Computed values

r2SCAN+rVV10 gives LiMgAs (P4/nmm) a unit cell volume (6 atoms) of 118.5 Å³.
r2SCAN predicts that Ti13Ir8Sn3O4 (R-3m, #166) has a unit cell volume (hexagonal axes) of 1214 Å³ and a number of formula units Z of 3.
r2SCAN+U predicts that NiMoO3 (Pnma, #62) has a cell volume V of 211.2 Å³, a number of atoms in the cell of 20 and a volume per atom of 10.56 Å³.
r2SCAN gives LiIn7 (Fm-3m, #225) a volume of the unit cell of 794.0 Å³ and a number of atoms in the cell of 32.
r2SCAN gives Y6CoNi (Pmc2_1, #26) a unit cell volume (16 atoms) of 421.6 Å³.
PBEsol predicts that Nb2CN (P3m1, #156) has a cell volume (Z = 1) of 53.35 Å³.
PET-MAD-S 1.6 (machine-learned potential) gives Ga6SbPS4 (C2/m, #12) a unit-cell volume (24 atoms) of 448.9 Å³.
PET-OMat-S (machine-learned potential) gives Mg4SnSiO8 (P3m1, #156) a volume of the unit cell of 163.4 Å³ and a number of formula units Z of 1.
r2SCAN+U gives LiMnFeO4 (Imma, #74) a unit-cell volume of 283.1 Å³, a number of formula units Z of 4 and a volume per atom of 10.11 Å³.
HISS predicts that PdMn7 (Fm-3m, #225) (remark: doubtful) has a unit cell volume of 576.6 Å³, a number of atoms in the cell of 32 and a volume per atom of 18.02 Å³.
PBEsol predicts that SnBiO4 (I-4m2, #119) has a volume of the unit cell (12 atoms) of 186.5 Å³.
PET-OMAD-S (machine-learned potential) gives LiC (Immm) a unit cell volume (Z = 4) of 91.11 Å³ and a volume per atom of 11.39 Å³.
PBE predicts that Mn4GaAlB4 (C2/m) has a unit cell volume of 183.2 Å³ and a number of atoms in the cell of 20.
PBEsol gives NaLiH2S2 (C2, #5) a unit cell volume of 215.5 Å³ and a number of formula units Z of 2.
r2SCAN predicts that A15 V3Al has a cell volume (Z = 2) of 113.5 Å³.
r2SCAN+rVV10 predicts that C16Cl6F4 (P2_1/c, #14) has a volume of the unit cell of 720.7 Å³ and a number of atoms in the cell of 52.
PBEsol predicts that Ca2ZrSnO6 (R3m, #160) has a conventional cell volume (hexagonal axes) of 409.1 Å³, a number of atoms in the cell of 30 and a volume per atom of 13.64 Å³.
GFN1-xTB (tight binding) predicts that Al3P2As (Cm, #8) has a cell volume of 514.1 Å³ and a number of formula units Z of 4.
rev-vdW-DF2 gives cubic barium difluoride (Fm-3m, #225) a unit cell volume (Z = 4) of 237.5 Å³.
r2SCAN gives ZnMoN2 (P6_3/mmc, #194) a unit-cell volume (Z = 2) of 78.53 Å³.
r2SCAN+rVV10 predicts that actinium(III) bromide (AcBr3) (Cmcm, #63) has a unit cell volume (Z = 4) of 508.8 Å³.
HSE06 gives SrInO3 (Pm-3m, #221) a unit cell volume (Z = 1) of 70.22 Å³.
r2SCAN+rVV10 gives RuGa15Si8Te8 (C2, #5) a volume of the conventional unit cell of 1613 Å³ and a number of atoms in the cell of 64.
r2SCAN predicts that SrMgGeO4 (Pnma) has a unit cell volume of 392.3 Å³ and a number of atoms in the cell of 28.